C8H10Li4O13 (C2221) was studied in r²SCAN+rVV10 shifted to the HSE06 gap, where its onset of direct absorption at 1 per μm equals 6.44 eV, its calculated onset above band gap equals 0.14 eV, its onset of direct absorption at 10 per μm equals 6.91 eV, its direct absorption at 589 nm equals 0.00 per μm and its efficiency of an ideal solar cell 0.5 μm thick by direct absorption equals 0.0 %.